Computed values

At the PBEsol level, neutral Cu at an interstitial site in Cs2HgGeCl6 [Amm2, no. 38] (30-atom cell, chemical potentials of the pure elements) shows an E_f of 1.6 eV. At the PBE level, neutral Li at an interstitial site in CdS [I-4m2, no. 119] (biaxially strained by -0.5% in the (001) plane, supercell of 32 atoms, sulfur-rich) shows an E_f of -0.5 eV. According to SevenNet-0 (machine-learned potential), a neutral Al vacancy in InAlP2 [P-4m2, no. 115] (32-atom cell, chemical potentials of the pure elements) has an E_f of 3.2 eV. At the PBEsol level, a neutral vanadium vacancy in A15 V3Ir [Pm-3n, no. 223] (32-atom supercell, V-rich conditions) shows an E_f of 3.3 eV. According to PET-OMat-S (machine-learned potential), a neutral Nb vacancy in Nb3CN2 [R32, no. 155] (24-atom cell, chemical potentials of the pure elements) has an E_f of 4.5 eV. At the PBE+D3 level, neutral O at an interstitial site in PbSi5C6 [P3m1, no. 156] (36-atom cell, chemical potentials of the pure elements) (remark: doubtful: it includes the strain energy of another functional's geometry) shows an E_f of 0.1 eV. At the MACE-MPA-0 (machine-learned potential) level, a neutral Ti interstitial in Ti4ZnSnN2 [P-6m2] (32-atom cell, from the pure elements) shows an E_f of 0.9 eV. At the PET-MAD-S 1.6+D3(BJ) (machine-learned potential) level, neutral antisite Sc on the Y sublattice (site 2 of 4) in Y9Sc2InN12 [C2/m, no. 12] (24-atom cell, chemical potentials of the pure elements) shows an E_f of -0.1 eV. According to PBE+D3, a neutral Ga vacancy in InGaAl2N4 [Pmm2, no. 25] (32-atom cell, chemical potentials of the pure elements) (remark: doubtful: it includes the strain energy of another functional's geometry) has an E_f of 7.2 eV. At the LAK level, a neutral Zr vacancy in ZrNbO4 [P-4m2, no. 115] (24-atom cell, chemical potentials of the pure elements) (remark: doubtful: it includes the strain energy of another functional's geometry) shows an E_f of 4.8 eV. According to LDA, a neutral Al vacancy in α-YAl3 (24-atom supercell, Al-rich conditions) (remark: doubtful: it includes the strain energy of another functional's geometry) has an E_f of 1.8 eV. According to PBE+D3(BJ), a neutral Se vacancy in Ti2S3Se [P3m1, no. 156] (24-atom cell, chemical potentials of the pure elements) has an E_f of 2.7 eV.